First-principles data

Crystal & Space group & Case & Method & Electronic specific-heat coefficient γ [mJ/(mol K²)] & measured \\
\hline
orthorhombic intermetallic Cr$_{2}$Ru$_{3}$Ir$_{3}$ & Fmmm & - & PBEsol+DMFT & 34.696 & - \\
rhombohedral intermetallic Ru$_{6}$Al & R$\bar{3}$ & - & PBEsol+DMFT & 27.202 & - \\
L12 Co$_{3}$Ta & - & +3% uniaxial strain along [111] & PBEsol+DMFT & 12.356 & - \\
tetragonal LiScPdGe (lithium scandium palladium germanide) & P4/nmm & - & PBEsol+DMFT & 2.968 & - \\
tetragonal intermetallic MoPt & P4/mmm & - & PBEsol+DMFT & 4.826 & - \\
trigonal CuNb$_{2}$CS$_{2}$ & P3m1 & -0.5% biaxial strain in the (11-20) plane & PBEsol+DMFT & 4.464 & - \\
hexagonal intermetallic Sc$_{3}$CoAl & P6$_{3}$/mmc & on the lattice of Sc3CoIn & PBEsol+DMFT & 12.265 & - \\
Pt2Rh2CuAl3 & Pmmm & 3 + 3 superlattice & PBEsol+DMFT & 5.024 & - \\
cubic intermetallic NbCoNiAl & F$\bar{4}$3m & at 6 GPa & PBEsol+DMFT & 17.312 & - \\
Ni3P & Cmcm & - & PBEsol+DMFT & 4.960 & Ni3P (I-4): Sommerfeld coefficient 5.76 mJ/(mol K²) (single crystal) \\
tetragonal intermetallic VMoFe$_{2}$(110) surface & P4/mmm & 3.9 Å film & PBEsol+DMFT & 18.884 & - \\
tetragonal intermetallic Ti$_{2}$TaZn & P4/mmm & - & PBEsol+DMFT & 14.316 & - \\